Simulation summary

Crystal	Symmetry	Method	V/N [Å3/atom]
ScCr2Zn	P4/nmm	DFT (r2SCAN)	15.9
MgSiF₆	R3̄	DFT (r2SCAN)	11.2